DFT results

| Formula | Space group | Functional | Result |
|---|---|---|---|
| alpha-Mg2P2O7 | - | DFT (r2SCAN) | conventional cell volume 478.5 Å³; number of atoms in the cell 44 |
| Cd3Hg2S4Te | Imm2 | hybrid DFT (HSE06) | unit cell volume 548.5 Å³; number of formula units Z 2 |
| Ca2HgO3 | R-3m | DFT-PBEsol | unit cell volume (hexagonal axes) 280.9 Å³; number of formula units Z 3; volume per atom 15.61 Å³ |
| Sr3PtCu2As3 | P-62m | r²SCAN+rVV10 | unit cell volume (9 atoms) 202.7 Å³; volume per atom 22.52 Å³ |
| Cs2BaZn4Ga4Sb8O32 | P2 | DFT (r2SCAN) | conventional cell volume (51 atoms) 652.8 Å³ |
| ZnS | P3m1 | PET-OMAD-S (machine-learned potential) | unit-cell volume (16 atoms) 307.6 Å³ |
| Ta6W5Rh | Immm | r²SCAN+rVV10 | cell volume (Z = 2) 396.2 Å³ |
| Mg3(SO4)2(TeO3) | P1 | DFT (r2SCAN) | volume of the conventional unit cell (17 atoms) 254.7 Å³; volume per atom 14.98 Å³ |
| FeMn3Ni3 | R3m | MEAM (force field) | unit cell volume (hexagonal axes, 21 atoms) 246.1 Å³ |
| YIn6 | P4/nbm | DFT (r2SCAN) | unit cell volume 369.2 Å³; number of formula units Z 2 |
| La2ZnSnO6 | P2_1/c | DFT (r2SCAN) | unit cell volume (Z = 2) 262.6 Å³ |
| TaW2Ga | P4/mmm | DFT (r2SCAN) | volume of the conventional unit cell (4 atoms) 64.29 Å³ |